Computed values

| crystal | symmetry | case | theory | volume [Å³/atom] |
|---|---|---|---|---|
| GeSi2Se6 | Fdd2 | - | r²SCAN+rVV10 | 28.0 |
| Cu2BeSiS4 | I-4 | - | r2SCAN | 16.6 |
| spinel Tm2CdS4 | - | - | PBE+D3 | 24.1 |
| YTaPd6 | P4/mmm | - | r2SCAN | 16.1 |
| Cu2Hg3BeAl2Te8 | P-4 | - | r²SCAN+rVV10 | 29.0 |
| Hf2CN | R-3m | - | r2SCAN | 12.1 |
| Ni2CuSn4 | R-3m | -1% biaxial strain in the (0001) plane | PET-OMAD-S (machine-learned potential) | 18.2 |
| C3Si2 | Imm2 | - | PET-OMAD-S (machine-learned potential) | 9.5 |
| K3Mn(AsO4)2 | C2/m | - | r²SCAN+U | 14.6 |
| Cs2BaZnBi2 | Pmc21 | - | r²SCAN+rVV10 | 41.4 |
| Mg0.75Ni1.25GeO4 | Fd-3m | randomly mixed alloy | r²SCAN+U | 10.0 |
| GeSi4C5 | I-4m2 | - | HSE06 | 10.6 |